Formula  Symmetry  System  Method  Remark  E_surf [J/m²]
zinc-blende GeSi  F-43m  (210) surface  r²SCAN  -  1.4
orthorhombic YMnSe₃ (0 0 1)  Pnma, No. 62  Se termination above Y  r²SCAN  -  0.3
monoclinic CaZnSiO₄·H₂O (0 1 0)  Cc, No. 9  -  r²SCAN  -  0.7
trigonal Ge₃Si (10-10)  P3m1, No. 156  -  r²SCAN  may be polar  1.1
hexagonal Mg₆PtGa₂ (10-10)  P-62m, No. 189  20.1 Å film  BEEF-vdW  doubtful: it includes the strain energy of another functional's geometry  0.8
tetragonal Sc₅As₄S (1 1 0)  I4/m, No. 87  12.0 Å film  HSE  doubtful: it includes the strain energy of another functional's geometry  1.2
CaRh2Si2  I4/mmm  (103) surface  GGA-PBEsol  -  1.6
tetragonal Y₃AlSi₅ (1 1 0)  I4₁md, No. 109  -  GGA-PBEsol  -  0.9
orthorhombic Sc₂Pd₂Ga (1 0 0)  Immm, No. 71  4.3 Å film  AM05  doubtful: it includes the strain energy of another functional's geometry  1.6
monoclinic Ca₁₁Fe₂N₁₀ (0 1 0)  Cm, No. 8  -  r²SCAN  -  1.5
tetragonal Hf₂Ni₂Sn (1 0 0)  P4₂/mnm, No. 136  3.5 Å film  r²SCAN  -  2.1
Al2AsP  P-4m2  (112) surface, ending in Al2AsP over Al2AsP  r²SCAN  -  0.9
orthorhombic Cd₄ZnS₄Te (1 0 0)  Imm2, No. 44  8.3 Å film  HSE  -  0.3
tetragonal Mn₂Rh (1 1 0)  I4/mmm, No. 139  -  r²SCAN  -  1.9
L12 TiAl3  Pm-3m  (111) surface, 6.8 Å film  r2SCAN+rVV10  doubtful: it includes the strain energy of another functional's geometry  1.4
trigonal TlZr₃F₁₃ (10-10)  P-3m1, No. 164  -  r2SCAN+rVV10  -  0.4